Simulation summary

Lu5TiZn6 (#71); r2SCAN; net magnetic moment μ 0.14 μ_B/atom
Al3Co2La3 (#12); r2SCAN; net magnetic moment μ 0.00 μ_B/atom